Computed values

According to DFT-HSE06, LuScO2I2 (C2/m) has a computed bandgap of 3.5 eV.
At the DFT-HSE06 level, SnSi3O8 (Cmmm) shows a computed bandgap of 5.5 eV.